Computed values

Li2AuBi (space group F-43m) was studied in r²SCAN, where its cell volume equals 305.2 Å³, its number of formula units Z equals 4 and its volume per atom equals 19.07 Å³.